Calculated properties

ordered Sr0.5Ca0.5InBr3 (No. 146) by r²SCAN+rVV10 → volume 35.8 A^3/atom